Simulation summary

tetragonal ZrTi2Ga4 (space group #139), temperature: 300 by self-consistent phonons (a learned potential corrected by r2SCAN, on DFT's structure as the potential relaxed it when warm) → SCPH lowest static phonon frequency of the superlattice at 300 K with an interatomic potential corrected to the r2SCAN level 66 cm^-1, static-limit frequency of the lowest-lying mode that doubles the unit cell, from SCPH at 300 K with a machine-learned potential corrected to the r2SCAN level 71 cm^-1, static frequency of the lowest Γ-point optical phonon at 300 K from SCPH with an r2SCAN-corrected potential 87 cm^-1, σ^A (300 K, SCPH, r²SCAN-corrected MLIP, incl. zero-point motion) 0.17, V(300 K) from SCPH with an ML potential corrected to r²SCAN 16.71 Å^3/atom, SCPH lattice vibrational free energy at 300 K (r2SCAN-corrected machine-learned force field) -15.4 meV atom⁻¹